First-principles data

Task: estimate the r2SCAN+rVV10 shifted to the HSE06 gap result for NaGaCl3 (P21/c).
Answer: refractive index at long wavelengths 1.71, electronic permittivity 2.94, refractive index at 589 nm 1.75, birefringence at long wavelengths 0.033, birefringence at 589 nm 0.036 and Abbe number 31

Task: estimate the r2SCAN shifted to the HSE06 gap result for AcB3H12 (Fm-3c).
Answer: refractive index at long wavelengths 1.52, electronic permittivity 2.31, refractive index at 589 nm 1.54, Abbe number 41, onset of direct absorption at 1 per μm 6.56 eV and calculated onset above band gap 0.00 eV

Q: What does HSE06 give for Na3Pa2Se6Tl (C2/m)?
A: The calculated least direct gap is 1.94 eV.

Q: What does r²SCAN give for Y4RhGa3 (Pmm2)?
A: The mean Bader charge (Y) is 1.56 e, the mean Bader charge (Rh) is -1.96 e and the mean Bader charge (Ga) is -1.43 e.

Task: estimate the HSE06 result for Ba2IrO6Sc (Fm-3m).
Answer: sizes of the largest moments within atomic spheres (Ir) 0.90 μB and sizes of the largest moments within atomic spheres (O) 0.11 μB

Q: What does r²SCAN give for CoIn2La (Cmcm) (remark: metallic, and in good metals electrons carry most of the heat)?
A: The bulk over shear modulus is 2.19, the longitudinal sound speed is 3.76 km/s, the transverse sound speed is 2.01 km/s, the mean sound speed is 2.24 km/s, the Debye temperature is 238 K and the minimum lattice thermal conductivity is 0.55 W/(m K).

Task: estimate the r²SCAN result for Nb3Mn (Immm).
Answer: reflectance (450 nm) 58 %, reflectance (550 nm) 63 %, reflectance (633 nm) 67 % and reflectance (650 nm) 67 %

Task: estimate the r²SCAN result for Ga6Ru (Cmcm).
Answer: formation energy -0.11 eV per atom